DFT results

- RbClO<sub>4</sub> in I4<sub>1</sub>/amd, #141: r²SCAN magnetic moment 0.00 μB/formula unit
- TaTi<sub>2</sub>VO<sub>8</sub> in Cm, #8: PBE0 (remark: another spin order may be lower) total spin moment 2.00 μB/formula unit
- Al<sub>24</sub>Ge<sub>5</sub>TcO<sub>48</sub> in P2/m, #10: r²SCAN (remark: the magnetic order is undecided) magnetic moment per formula unit 3.00 μB
- RbAlSn in P4/nmm, #129: r²SCAN total spin moment per formula unit 0.00 μB
- MnNiS<sub>2</sub>O<sub>8</sub> in P-3m1, #164: rev-vdW-DF2+U+SOC (remark: another spin order may be lower) total spin moment per formula unit 6.99 μB
- ZrAs<sub>2</sub>O<sub>5</sub> in C2/m, #12: r²SCAN+rVV10 net magnetic moment per formula unit 0.00 μB
- BiFeO<sub>3</sub> in Pcca, #54: HSE total spin moment 0.00 μB/formula unit
- Rb2MnF6 in P63mc: HSE (remark: the magnetic order is undecided) magnetic moment per formula unit 3.00 μB
- antiperovskite Mn3ZnN in Pm-3m: vdW-DF-C09 (remark: other calculations of this phase find no net moment) net magnetic moment 8.08 μB/formula unit
- MnZnO<sub>2</sub> in P3m1, #156: rSCAN (remark: other calculations of this phase find no net moment) total magnetic moment 5.00 μB per formula unit
- Sc2GeTe4 in R-3m: r²SCAN+rVV10 net magnetic moment per formula unit 0.00 μB
- RbInNi<sub>2</sub>F<sub>10</sub> in Pmma, #51: r²SCAN total spin moment 0.00 μB per formula unit
- ZnGeBr<sub>6</sub> in C2/c, #15: r²SCAN magnetic moment 0.00 μB per formula unit
- K2NaInP2 in Ibam: r²SCAN magnetic moment 0.00 μB per formula unit
- SrCaMnTe<sub>3</sub> in Cmcm, #63: r²SCAN+rVV10 magnetic moment per formula unit 0.00 μB
- MgInTiCl<sub>6</sub> in Cc, #9: r²SCAN+U+rVV10 net moment per formula unit 1.00 μB
- SnGeSe<sub>3</sub> in R3, #146: HSE06+D3 total magnetic moment 0.00 μB/formula unit
- BPH<sub>3</sub>F<sub>5</sub> in R3m, #160: r²SCAN+D4 total spin moment 0.00 μB per formula unit
- Cs<sub>3</sub>Cd<sub>2</sub>I<sub>2</sub>Br<sub>5</sub> in I4/mmm, #139: GGA-PBEsol total magnetic moment 0.00 μB/formula unit
- ZnBeTe<sub>2</sub> in I-42d, #122: r²SCANh total magnetic moment 0.00 μB per formula unit
- (NH<sub>4</sub>)<sub>4</sub>KMgZn<sub>6</sub>In<sub>2</sub>F<sub>21</sub> in P1, #1: r²SCAN net magnetic moment per formula unit 0.00 μB
- Ba2CeLuO6 in Pm: r²SCAN total spin moment 0.00 μB per formula unit
- BaPt5In2 in Amm2: r²SCAN net moment 0.00 μB/formula unit
- Sr<sub>2</sub>CuO<sub>2</sub>Br<sub>2</sub> in I4/mmm, #139: GGA-PBE net moment per formula unit 0.00 μB
- Dy<sub>2</sub>O<sub>2</sub>Te in I4/mmm, #139: MS2 (remark: other calculations of this phase find no net moment) net moment 9.81 μB/formula unit
- Li<sub>2</sub>Mn<sub>5</sub>F<sub>12</sub> in C2/m, #12: r²SCAN+U (remark: the magnetic order is undecided) net moment 0.00 μB per formula unit
- TiTa in P4/nmm: r²SCAN magnetic moment per formula unit 0.00 μB
- CoBe<sub>4</sub>C in Cmcm, #63: GGA-PBE total magnetic moment 0.79 μB/formula unit
- RbVCl<sub>3</sub>F<sub>3</sub> in R3m, #160: r²SCAN+rVV10 total spin moment 0.00 μB/formula unit
- Zn<sub>3</sub>FeS<sub>4</sub> in P-4m2, #115: r²SCAN total magnetic moment 0.00 μB/formula unit
- RbLiBr2 in Cmc21: r²SCAN magnetic moment 0.00 μB per formula unit
- Pt2Nb7N6 in R3m: r²SCAN net magnetic moment 0.00 μB per formula unit